rhombohedral Hg7S3SeTe3 (R3m) by r²SCAN → density 7.648 g/cm³, mean distance to the nearest neighbour 2.659 Å, lattice constant a 4.412 Å, lattice constant c 75.83 Å, mean distance from the Hg site to its 4 nearest neighbours 2.709 Å